{"formula": "TiPt2Au", "sg": "P4/nmm", "case": "(111) surface", "xc": "DFT-r2SCAN", "γ_surf [J m⁻²]": 1.87}